Simulation summary

According to r2SCAN, Pd2PtAu6 [C2/m] has an interband imaginary permittivity ε″ at 0.5 eV of 54, an interband imaginary permittivity ε″ at 0.75 eV of 33, an interband imaginary permittivity ε″ at 1 eV of 27, an interband imaginary permittivity ε″ at 1.25 eV of 25, an interband imaginary permittivity ε″ at 1.5 eV of 22 and an interband imaginary permittivity ε″ at 2 eV of 16.
At the r2SCAN shifted to the HSE06 gap level, Ba1 Be2 F8 Mg1 [C2/m] shows a refractive index n_a at 589 nm of 1.38, a refractive index along the b axis at 589 nm of 1.39 and a refractive index at 589 nm normal to the ab plane of 1.40.